{"compound": "YC₂", "space_group": "#139", "method": "GGA-PBEsol", "volume of the conventional unit cell [Å³]": 63.93, "number of atoms in the cell": 6}
{"compound": "SrV2O4Se2", "space_group": "P-1", "method": "r²SCAN", "cell volume [Å³]": 646.9, "number of formula units Z": 4}
{"compound": "RhSiP", "space_group": "#31", "method": "r²SCAN", "conventional cell volume [Å³]": 89.82, "number of formula units Z": 2}
{"compound": "SrN2", "space_group": "I4/mmm", "method": "HSE", "unit-cell volume [Å³]": 91.07, "number of atoms in the cell": 6, "volume per atom [Å³]": 15.18}